Computed values

| Formula | Symmetry | Theory | net magnetic moment μ [μB per atom] |
|---|---|---|---|
| monoclinic RbSbCl<sub>2</sub>F<sub>4</sub> | C2/m | r²SCAN | 0.00 |